Simulation summary

With DFT-HSE06, we obtain for PtP2S6 [C2] an ε_inf of 7.41, a refractive index (RI) of 2.72, a n_max − n_min of 0.754, a reflectance in the transparent region below the gap of 0.214 and an electronic contribution to the polarizability of 30.3 Å³ per formula unit. With DFT-HSE06, we obtain for Sr2AgCuSe2F2 [P-4m2] an ε_inf of 4.93, a refractive index (RI) of 2.22, a n_max − n_min of 0.283, a reflectance in the transparent region below the gap of 0.144 and an electronic contribution to the polarizability of 20.8 Å³ per formula unit. Calculations on Ca2ZnIrO6 [C2/m] with r2SCAN and HSE06 yield an ε_inf of 5.82, an ionic part of the relative permittivity of 21.5, a refractive index (RI) of 2.41, a n_max − n_min of 0.059, a reflectance in the transparent region below the gap of 0.171 and an electronic contribution to the polarizability of 17.1 Å³ per formula unit. With DFT-HSE06, we obtain for Sr4SbNTe [Cmcm] an ε_inf of 6.66, a refractive index (RI) of 2.58, a n_max − n_min of 0.076, a reflectance in the transparent region below the gap of 0.195 and an electronic contribution to the polarizability of 33.8 Å³ per formula unit. With DFT-HSE06, we obtain for NaSn2(AsO4)3 [R-3c] an ε_inf of 2.79, a refractive index (RI) of 1.67, a n_max − n_min of 0.015, a reflectance in the transparent region below the gap of 0.063 and an electronic contribution to the polarizability of 23.8 Å³ per formula unit. With DFT-HSE06, we obtain for Ba8HfTi7O24 [I4mm] an ε_inf of 4.91, a refractive index (RI) of 2.22, a n_max − n_min of 0.077, a reflectance in the transparent region below the gap of 0.143 and an electronic contribution to the polarizability of 71.0 Å³ per formula unit. With DFT-r2SCAN, we obtain for AgAsO4 [C2/c] an ε_inf of 4.84, an ionic part of the relative permittivity of 2.47, a refractive index (RI) of 2.20, a n_max − n_min of 0.333, a reflectance in the transparent region below the gap of 0.140 and an electronic contribution to the polarizability of 12.0 Å³ per formula unit. With DFT-HSE06, we obtain for Sr2PtSnO6 [P21/c] an ε_inf of 5.01, a refractive index (RI) of 2.24, a n_max − n_min of 0.012, a reflectance in the transparent region below the gap of 0.146 and an electronic contribution to the polarizability of 17.5 Å³ per formula unit. Calculations on Ag2CuPO4 [P1] with DFT-r2SCAN yield an ε_inf of 4.82, an ionic part of the relative permittivity of 5.72, a refractive index (RI) of 2.20, a n_max − n_min of 0.150, a reflectance in the transparent region below the gap of 0.140 and an electronic contribution to the polarizability of 13.6 Å³ per formula unit. With DFT-r2SCAN, we obtain for Ca3MgO4 [Pmmm] (remark: has imaginary modes) an ε_inf of 3.47, a refractive index (RI) of 1.86, a n_max − n_min of 0.004, a reflectance in the transparent region below the gap of 0.091, an electronic contribution to the polarizability of 11.0 Å³ per formula unit and a highest longitudinal-optic (LO) polar mode frequency of 614 cm⁻¹. As measured, As2Te3 (phase not stated) has a refractive index of 3.8 (film, wavelength 1-8 um). With r2SCAN and r2SCAN+rVV10, we obtain for beta′-arsenic telluride (remark: has imaginary modes) an ε_inf of 42.4, a refractive index (RI) of 6.51, a n_max − n_min of 2.012, a reflectance in the transparent region below the gap of 0.538, an electronic contribution to the polarizability of 31.8 Å³ per formula unit and a highest longitudinal-optic (LO) polar mode frequency of 192 cm⁻¹. With DFT-HSE06, we obtain for Co(H3PO4)2(H2PO4)2 [P-1] an ε_inf of 2.42, a refractive index (RI) of 1.56, a n_max − n_min of 0.066, a reflectance in the transparent region below the gap of 0.047 and an electronic contribution to the polarizability of 22.2 Å³ per formula unit.